DFT results

Ga3V3N8 (P-6)
functional: PBE
volume of the unit cell (14 atoms): 185.5 Å³

ScPt5Si (P4/mmm)
functional: LDA
cell volume V (7 atoms): 106.4 Å³
volume per atom: 15.20 Å³

CdPb3TeSe3 (Cm)
functional: MACE-MPA-0 (machine-learned potential)
remark: doubtful
cell volume (16 atoms): 500.9 Å³

Gd4Sb3 (I-43d)
functional: r²SCAN
volume of the conventional unit cell (Z = 4): 807.5 Å³

SrRu2As2 (I4/mmm)
functional: HSE06
cell volume: 194.8 Å³
number of atoms in the cell: 10

MgAgCl3 (R-3)
functional: PBEsol
unit cell volume (hexagonal axes): 645.0 Å³
number of atoms in the cell: 30

Li4VTe3O12 (P2)
functional: r²SCAN
unit cell volume: 221.4 Å³
number of atoms in the cell: 20
volume per atom: 11.07 Å³

pentlandite Co9S8
functional: PBEsol
unit cell volume: 896.7 Å³
number of formula units Z: 4

La3CoNi (C2/m)
functional: r²SCAN
unit-cell volume: 512.2 Å³
number of formula units Z: 4

CuSbSe (Pnma)
functional: HSE06
cell volume V: 302.4 Å³
number of formula units Z: 4
volume per atom: 25.20 Å³

N (C2/c)
functional: rev-vdW-DF2
conventional cell volume (8 atoms): 164.3 Å³

Ca3Ge4 (P6_3/m)
functional: r²SCAN
volume of the unit cell: 996.7 Å³
number of formula units Z: 6

CeNiMg (P-62m)
functional: r²SCAN+rVV10
unit-cell volume (9 atoms): 179.6 Å³
volume per atom: 19.95 Å³

SnBi2Te4 (I-4m2)
functional: GFN1-xTB (tight binding)
unit cell volume: 424.6 Å³
number of formula units Z: 2

B2 CoAl (Pm-3m)
functional: r²SCAN
unit-cell volume: 22.76 Å³
number of atoms in the cell: 2

ScGaAlN3 (I4mm)
functional: MACE-MPA-0 (machine-learned potential)
unit cell volume: 121.6 Å³
number of formula units Z: 2

Y3InN2 (P6_3/mmc)
functional: TM
cell volume V: 225.0 Å³
number of atoms in the cell: 12
volume per atom: 18.75 Å³

TiGeSi (Cmmm)
functional: HISS+SOC
volume of the unit cell: 176.8 Å³
number of formula units Z: 4

Ta3Ru4Ir2B6 (P1)
functional: r²SCAN
unit cell volume (Z = 1): 169.8 Å³
volume per atom: 11.32 Å³

HfFeIr2CoNiGa2 (I2_12_12_1)
functional: MACE-MPA-0 (machine-learned potential)
volume of the conventional unit cell (Z = 4): 450.0 Å³
volume per atom: 14.06 Å³

CePt4 (I4/mmm)
functional: LDA+SOC
volume of the unit cell (Z = 2): 176.2 Å³

B2 NiAl
functional: PBEsol
cell volume V: 23.44 Å³
number of atoms in the cell: 2
volume per atom: 11.72 Å³

NaMg4CuAg4 (P4/m)
functional: r²SCAN
unit cell volume: 182.3 Å³
number of formula units Z: 1
volume per atom: 18.23 Å³

Ti8C2SeS (C222)
functional: SCAN
volume of the unit cell: 379.8 Å³
number of formula units Z: 2